Simulation summary

sodium europium chromium oxide NaEuCr2O8 [No. 119]
functional: DFT (r2SCAN)
electron mass (along c): 18 m_e

Fe2H3KMo2O10 [No. 12]
functional: r²SCAN+U
electron mass (at 4° from a): 3.5 m_e
electron mass (along b): 4.6 m_e
electron mass (at 4° from the normal to the ab plane): 7.2 m_e

scandium titanium vanadium oxide ScTi2VO6 [No. 1]
functional: r²SCAN+U
electron mass (at 17° from the normal to the ac plane): 4.9 m_e
electron mass (at 28° from a): 5.4 m_e
electron mass (at 17° from c): 10 m_e

cesium indium phosphide Cs3InP2 [No. 2]
functional: r²SCAN+rVV10
electron mass (at 25° from [10−1]): 0.33 m_e
electron mass (at 17° from [111]): 0.34 m_e
electron mass (at 23° from the normal to the ac plane): 0.41 m_e

Gd2MnO7Sb [No. 74]
functional: r²SCAN+U
electron mass (along a): 1.0 m_e
electron mass (along c): 1.0 m_e
electron mass (along b): 1.3 m_e

BaH2O14Se4V2 [No. 14]
functional: r²SCAN+U
electron mass (at 2° from a): 5.0 m_e
electron mass (along b): 8.8 m_e
electron mass (at 2° from the normal to the ab plane): 12 m_e

Na2AgSrF8 [P-1]
functional: DFT (r2SCAN)
electron mass (at 19° from the normal to the ac plane): 8.2 m_e

H2LiNO3S [No. 29]
functional: DFT (r2SCAN)
electron mass (along b): 0.58 m_e
electron mass (along c): 0.59 m_e
electron mass (along a): 0.60 m_e

rubidium lanthanum dysprosium sulfide Rb2LaDyS4 [No. 10]
functional: r²SCAN+rVV10
electron mass (along b): 0.58 m_e
electron mass (along a): 0.60 m_e
electron mass (normal to the ab plane): 0.75 m_e

Al2S2Se2Zn [No. 6]
functional: DFT (r2SCAN)
electron mass (at 22° from [101]): 0.28 m_e
electron mass (across that direction): 0.22 m_e

La3TiO6 [Cmc21]
functional: r²SCAN+U
electron mass (along a): 1.2 m_e
electron mass (along b): 2.4 m_e
electron mass (along c): 3.9 m_e

sodium barium niobium sulfide NaBa3NbS6 [No. 167]
functional: r²SCAN+rVV10
electron mass (in the ab plane): 1.4 m_e
electron mass (along c): 0.78 m_e

holmium copper sulfide HoCuS2 [No. 62]
functional: DFT (r2SCAN)
electron mass (along b): 0.33 m_e
electron mass (along c): 2.7 m_e
electron mass (along a): 3.4 m_e

Ca2HNaO9Si3 [No. 2]
functional: DFT (r2SCAN)
electron mass (along b): 0.47 m_e
electron mass (at 17° from [10−1]): 0.48 m_e
electron mass (at 12° from [101]): 0.51 m_e

Sr2La2MgMnO8 [C2/m]
functional: r²SCAN+U
electron mass (along b): 0.24 m_e
electron mass (along a): 42 m_e

magnesium aluminum oxide MgAl6O10 [No. 8]
functional: DFT (r2SCAN)
electron mass (along a): 0.41 m_e
electron mass (along b): 0.42 m_e
electron mass (normal to the ab plane): 2.6 m_e

strontium uranium vanadium oxide SrUVO6 [No. 149]
functional: r²SCAN+U
electron mass (in the ab plane): 3.5 m_e
electron mass (along c): 10 m_e

F8H2NaPd [No. 2]
functional: r²SCAN+rVV10
electron mass (at 10° from the normal to the ac plane): 3.4 m_e
electron mass (at 8° from a): 12 m_e

H3Li4MgN3 [No. 44]
functional: DFT (r2SCAN)
electron mass (along a): 0.38 m_e
electron mass (along b): 0.52 m_e
electron mass (along c): 0.54 m_e

C32H28Ag2F2N2O4 [P-1]
functional: r²SCAN+rVV10
electron mass (at 10° from the normal to the bc plane): 2.7 m_e
electron mass (at 7° from [111]): 4.7 m_e

calcium cadmium bromide Ca2CdBr6 [No. 12]
functional: r²SCAN+rVV10
electron mass (along b): 0.36 m_e
electron mass (at 16° from the normal to the bc plane): 0.48 m_e
electron mass (at 16° from c): 0.50 m_e

lithium magnesium nickel oxide Li3MgNi3O8 [No. 1]
functional: r²SCAN+U
electron mass (at 4° from a): 1.4 m_e
electron mass (at 3° from the normal to the ab plane): 2.0 m_e
electron mass (at 5° from the normal to the ac plane): 3.7 m_e

yttrium titanium tin oxide Y4Ti3SnO14 [No. 166]
functional: DFT (r2SCAN)
electron mass (in the ab plane): 1.6 m_e
electron mass (along c): 7.2 m_e

AsO6SbSr [No. 149]
functional: DFT (r2SCAN)
electron mass (in the ab plane): 0.40 m_e
electron mass (along c): 0.59 m_e